compound & symmetry & method & remark & net moment [μB/formula unit] \\
\hline
rhombohedral Br$_2$CLa$_2$ & R$\bar{3}$m & HSE06+D3 & - & 0.00 \\
monoclinic BaNi$_3$Ta$_5$ & C2/m & DFT (r2SCAN) & - & 0.05 \\
tetragonal CoCuNi & I4mm & DFT-PBE & another spin order may be lower & 2.25 \\
tetragonal CuMn$_2$Ni$_2$ & I4mm & DFT (r2SCAN) & - & 9.07 \\
tetragonal Fe$_7$InN$_2$ & P4/mmm & DFT (LDA) & another spin order may be lower & 11.80 \\
Ir2MnGa & P4/mmm & r2SCAN+SOC & other calculations of this phase find no net moment & 4.33 \\
cubic BeTe$_4$Zn$_3$ & P$\bar{4}$3m & DFT (r2SCAN) & - & 0.00 \\
monoclinic NSb$_3$Sn$_2$Zn$_2$ & C2 & DFT (r2SCAN) & - & 0.00 \\